Y₃Cu₉Al₂ (Immm, orthorhombic) by r2SCAN meta-GGA -> incompressibility 106 GPa
ordered Zn₀.₅Hg₀.₅Te (P2₁/m, monoclinic) by HSE06 hybrid DFT -> theoretical bandgap 0.92 eV
CaZnSi2 (Cmcm) by r2SCAN meta-GGA -> V/N 19.0 A^3/atom
NiCr₅O₉ (P3̄, trigonal) by HSE06 hybrid DFT -> theoretical minimum vertical gap between the valence and conduction bands 1.80 eV
Sr₂Ca₂P₂O(101) surface (I4/mmm, tetragonal), Sr-terminated, with P beneath, from the bulk band edges by r2SCAN meta-GGA -> E_vac − E_CBM 1.16 eV
ZnPdScO4 (C2/c) by r2SCAN meta-GGA -> electron density-of-states effective mass 0.66 mₑ, effective conduction band density of states (300 K) 1.4e+19 cm⁻³, ΔE to next CB (same spin) 0.43 eV, hole effective mass mh* 3.3 mₑ, density of states effective mass of holes 6.3 mₑ, valence-band effective DOS at 300 K 4e+20 cm⁻³
ordered Hf₁.₅Zr₀.₅Sn (P4̄m2, tetragonal), -1.5% (001) biaxial strain by GGA-PBEsol -> lowest optical phonon frequency at Γ (imaginary shown as negative) 65.07 cm^-1
Mg₄ZnIn₄ (I4/mmm, tetragonal) by r2SCAN meta-GGA (remark: metallic, and in good metals electrons carry most of the heat) -> ratio of bulk modulus to shear modulus 6.05, longitudinal sound velocity 3.35 km s⁻¹, vt 1.23 km s⁻¹, Debye sound velocity vD 1.40 km s⁻¹, characteristic Debye temperature Θ 148 K, minimal lattice thermal conductivity (k_min) 0.41 W m⁻¹ K⁻¹